Calculated properties

[HSE06] Y2Zn2Cd (space group P4/mbm), on the lattice of Y2Zn2In (remark: doubtful): near-Fermi-level density of states (DOS, window half-width ≈ 0.2 eV) = 0.744 states/eV per atom